MACE-MPA-0 (machine-learned potential) run on K2AuAgO4 in Amm2, No. 38 finished: volume of the unit cell (16 atoms) = 328.8 Å³
rev-vdW-DF2 run on alpha-tin selenide finished: cell volume (Z = 4) = 218.6 Å³, volume per atom = 27.32 Å³
PBEsol run on PbSi3C4 in P-43m, No. 215 finished: cell volume = 95.63 Å³, number of atoms in the cell = 8
r²SCAN+U run on MnFeO3 in Cc, No. 9 finished: conventional cell volume (Z = 4) = 204.0 Å³
PBEsol run on germanium carbide (GeC) in P42/mnm, No. 136 finished: unit cell volume = 99.95 Å³, number of atoms in the cell = 8, volume per atom = 12.49 Å³
LDA run on chalcopyrite lithium indium telluride finished: conventional cell volume = 494.0 Å³, number of atoms in the cell = 16
PET-OMat-S (machine-learned potential) run on Al8N2P4SbAs in Amm2, No. 38 finished: volume of the conventional unit cell (32 atoms) = 602.2 Å³
PBE run on TlCaI3 in R3c finished: unit cell volume (hexagonal axes, Z = 6) = 1348 Å³
r²SCAN run on HCrO2 in I4/m finished: unit-cell volume = 317.0 Å³, number of formula units Z = 8, volume per atom = 9.906 Å³
SevenNet-0 (machine-learned potential) run on L12 Au3Ni in Pm-3m finished: volume of the unit cell = 65.43 Å³, number of formula units Z = 1
r²SCAN run on LaFeGa6 in P4/mmm, No. 123 finished: cell volume V (Z = 1) = 148.0 Å³, volume per atom = 18.50 Å³
HSEsol run on RbAuTe in P63/mmc, No. 194 finished: unit cell volume (Z = 2) = 196.4 Å³
AM05 run on magnesium hexafluorosilicate (MgSiF6) in R-3, No. 148 finished: unit cell volume (hexagonal axes) = 282.3 Å³, number of formula units Z = 3
PET-OMAD-S (machine-learned potential) run on Ga2AlP3 in P3m1, No. 156 finished: unit-cell volume (12 atoms) = 242.8 Å³
HSE06 run on MgZrZn in P4/nmm, No. 129 finished: cell volume V = 119.0 Å³, number of formula units Z = 2
PET-OMat-S (machine-learned potential) run on Cs2ThIBr5 in I4mm finished: unit-cell volume (Z = 2) = 811.4 Å³, volume per atom = 45.08 Å³
r²SCAN run on Ag5Au5Sn2 in C2/m, No. 12 finished: conventional cell volume = 440.9 Å³, number of formula units Z = 2, volume per atom = 18.37 Å³
r²SCAN run on V17Si40 in C222, No. 21 finished: volume of the unit cell (Z = 2) = 1455 Å³
r²SCAN run on ScRh3HgIn in P3m1, No. 156 finished: volume of the conventional unit cell (Z = 1) = 98.58 Å³, volume per atom = 16.43 Å³
r²SCAN run on Ag2VO4 in C2/m, No. 12 finished: volume of the conventional unit cell = 368.8 Å³, number of formula units Z = 4
r²SCAN run on CsMgScF6 in F-43m, No. 216 finished: cell volume V (Z = 4) = 556.9 Å³
PBEsol run on B6P in R-3m finished: cell volume (hexagonal axes, Z = 6) = 364.2 Å³
PBEsol run on AuSn2 in Fm-3m, No. 225 finished: unit cell volume (Z = 4) = 297.8 Å³, volume per atom = 24.82 Å³
revPBE+D3(BJ) run on magnesium ditelluride (MgTe2) in R-3m, No. 166 finished: cell volume V (hexagonal axes, 9 atoms) = 286.2 Å³
MACE-MPA-0 (machine-learned potential) run on Co2PdPtCu4 in P4mm, No. 99 finished: unit cell volume = 102.1 Å³, number of atoms in the cell = 8
HSE06 run on Li2TlAsTe4 in I-42m, No. 121 finished: volume of the conventional unit cell (Z = 2) = 505.5 Å³
MEAM (force field) run on MnFe3Ni12 in P4/mmm finished: cell volume V (Z = 1) = 179.9 Å³, volume per atom = 11.24 Å³
PBE run on orthorhombic iron tetraboride finished: unit cell volume = 72.02 Å³, number of atoms in the cell = 10
LAK run on epsilon-Cu3Sn in Cmcm finished: cell volume V = 1199 Å³, number of atoms in the cell = 80
r²SCAN run on Sc3Mn18Sn19 in P6/mmm, No. 191 finished: cell volume = 792.0 Å³, number of atoms in the cell = 40
r²SCAN run on Mg2Ta2O5 in P-3, No. 147 finished: cell volume (Z = 6) = 602.6 Å³
r²SCAN run on LaNiSn in Pnma, No. 62 finished: unit-cell volume = 269.2 Å³, number of formula units Z = 4